Computed values

r2SCAN gives ScIrCuSi2 (space group I-4m2, No. 119) a mean Bader charge (Sc) of 1.63 e, a mean Bader charge (Ir) of -2.04 e, a mean Bader charge (Cu) of -0.11 e and a mean Bader charge (Si) of 0.26 e.

r2SCAN predicts that Th2Ni17-type Lu2Fe17 (space group P63/mmc, No. 194) has a mean Bader charge (Lu) of 1.61 e and a mean Bader charge (Fe) of -0.19 e.

r2SCAN predicts that CaPd2GaGe (space group P4/nmm, No. 129) has a mean Bader charge (Ca) of 1.44 e, a mean Bader charge (Pd) of -0.82 e, a mean Bader charge (Ga) of 0.24 e and a mean Bader charge (Ge) of -0.04 e.

r2SCAN predicts that La2Zn2Sn (space group Cmmm) has a mean Bader charge (La) of 1.26 e, a mean Bader charge (Zn) of -0.63 e and a mean Bader charge (Sn) of -1.24 e.

r2SCAN gives Pd5InS (space group P4/mmm, No. 123) a mean Bader charge (Pd) of -0.09 e, a mean Bader charge (In) of 0.87 e and a mean Bader charge (S) of -0.43 e.

r2SCAN gives YScW2N6 (space group C2/c, No. 15) a mean Bader charge (Y) of 2.15 e, a mean Bader charge (Sc) of 1.99 e, a mean Bader charge (W) of 2.50 e and a mean Bader charge (N) of -1.52 e.

r2SCAN gives SrCu3As2 (space group C2/m, No. 12) a mean Bader charge (Sr) of 1.41 e, a mean Bader charge (Cu) of 0.13 e and a mean Bader charge (As) of -0.90 e.

r2SCAN+rVV10 predicts that CsHoS2 (space group P63/mmc, No. 194) has a mean Bader charge (Cs) of 0.78 e, a mean Bader charge (Ho) of 1.98 e and a mean Bader charge (S) of -1.38 e.

r2SCAN predicts that HfPdSb (space group Pnma, No. 62) has a mean Bader charge (Hf) of 1.45 e, a mean Bader charge (Pd) of -0.82 e and a mean Bader charge (Sb) of -0.63 e.

r2SCAN gives ZnInCrSe4 (space group Imma) a mean Bader charge (Zn) of 0.86 e, a mean Bader charge (In) of 1.27 e, a mean Bader charge (Cr) of 1.30 e and a mean Bader charge (Se) of -0.86 e.

r2SCAN predicts that Pt2Cu9Au (space group P4/mmm, No. 123) has a mean Bader charge (Pt) of -0.69 e, a mean Bader charge (Cu) of 0.22 e and a mean Bader charge (Au) of -0.57 e.

r2SCAN gives Sc6MgRh5 (space group Immm, No. 71) a mean Bader charge (Sc) of 1.51 e, a mean Bader charge (Mg) of 1.35 e and a mean Bader charge (Rh) of -2.08 e.

r2SCAN+rVV10 gives Rb2Ag2GeS4 (space group C2/c, No. 15) a mean Bader charge (Rb) of 0.82 e, a mean Bader charge (Ag) of 0.35 e, a mean Bader charge (Ge) of 1.40 e and a mean Bader charge (S) of -0.93 e.

r2SCAN gives YCu2Al2 (space group I4/mmm, No. 139) a mean Bader charge (Y) of 1.72 e, a mean Bader charge (Cu) of -2.00 e and a mean Bader charge (Al) of 1.14 e.

r2SCAN predicts that K3LiIrO4 (space group C2/c) has a mean Bader charge (K) of 0.83 e, a mean Bader charge (Li) of 0.88 e, a mean Bader charge (Ir) of 1.35 e and a mean Bader charge (O) of -1.18 e.

r2SCAN+rVV10 gives RbNaPbCl6 (space group P312, No. 149) a mean Bader charge (Rb) of 0.89 e, a mean Bader charge (Na) of 0.88 e, a mean Bader charge (Pb) of 1.79 e and a mean Bader charge (Cl) of -0.59 e.

r2SCAN+rVV10 gives CuHP2O6 (space group C2/c, No. 15) a mean Bader charge (Cu) of 0.75 e, a mean Bader charge (H) of 0.69 e, a mean Bader charge (P) of 3.88 e and a mean Bader charge (O) of -1.53 e.

r2SCAN gives BaAgAu3 (space group Cmcm, No. 63) a mean Bader charge (Ba) of 1.42 e, a mean Bader charge (Ag) of 0.00 e and a mean Bader charge (Au) of -0.48 e.

r2SCAN predicts that Fr3Hg2F7 (space group I4/mmm, No. 139) has a mean Bader charge (Fr) of 0.93 e, a mean Bader charge (Hg) of 1.29 e and a mean Bader charge (F) of -0.77 e.

r2SCAN+rVV10 gives Tl2AgYCl6 (space group P21/c) a mean Bader charge (Tl) of 0.77 e, a mean Bader charge (Ag) of 0.65 e, a mean Bader charge (Y) of 2.16 e and a mean Bader charge (Cl) of -0.73 e.

r2SCAN predicts that LaMgB12 (space group P4/mmm, No. 123) has a mean Bader charge (La) of 1.77 e, a mean Bader charge (Mg) of 1.78 e and a mean Bader charge (B) of -0.30 e.

r2SCAN+rVV10 predicts that Sc4HfSb5 (space group Immm, No. 71) has a mean Bader charge (Sc) of 1.57 e, a mean Bader charge (Hf) of 1.60 e and a mean Bader charge (Sb) of -1.57 e.

r2SCAN+rVV10 gives YInSn2Br8 (space group P2/m, No. 10) a mean Bader charge (Y) of 2.08 e, a mean Bader charge (In) of 0.75 e, a mean Bader charge (Sn) of 1.23 e and a mean Bader charge (Br) of -0.66 e.

r2SCAN gives Fe12Ge3As2 (space group R32, No. 155) a mean Bader charge (Fe) of 0.26 e, a mean Bader charge (Ge) of -0.49 e and a mean Bader charge (As) of -0.80 e.

r2SCAN gives BiPd3O6 (space group Cmmm) a mean Bader charge (Bi) of 1.95 e, a mean Bader charge (Pd) of 1.23 e and a mean Bader charge (O) of -0.94 e.

r2SCAN+U predicts that Cs2InPuBr6 (space group P21/c, No. 14) has a mean Bader charge (Cs) of 0.87 e, a mean Bader charge (In) of 0.76 e, a mean Bader charge (Pu) of 1.93 e and a mean Bader charge (Br) of -0.74 e.

r2SCAN predicts that SrRhCuGe2 (space group I-4m2, No. 119) has a mean Bader charge (Sr) of 1.40 e, a mean Bader charge (Rh) of -0.70 e, a mean Bader charge (Cu) of -0.08 e and a mean Bader charge (Ge) of -0.31 e.

r2SCAN+rVV10 predicts that VO2(IO3) (space group Cc, No. 9) has a mean Bader charge (V) of 2.32 e, a mean Bader charge (I) of 2.78 e and a mean Bader charge (O) of -1.02 e.

r2SCAN gives Hf3Ti2Cu3 (space group Immm, No. 71) a mean Bader charge (Hf) of 0.92 e, a mean Bader charge (Ti) of 0.60 e and a mean Bader charge (Cu) of -1.32 e.

r2SCAN+U gives MgCo2SbO6 (space group R3, No. 146) a mean Bader charge (Mg) of 1.77 e, a mean Bader charge (Co) of 1.46 e, a mean Bader charge (Sb) of 3.03 e and a mean Bader charge (O) of -1.29 e.

r2SCAN gives Sc6MgZr (space group P4/mmm, No. 123) a mean Bader charge (Sc) of 0.57 e, a mean Bader charge (Mg) of -0.82 e and a mean Bader charge (Zr) of -2.62 e.

r2SCAN predicts that Ba2Ni2CuN2 (space group Cmce, No. 64) has a mean Bader charge (Ba) of 1.26 e, a mean Bader charge (Ni) of 0.06 e, a mean Bader charge (Cu) of 0.22 e and a mean Bader charge (N) of -1.43 e.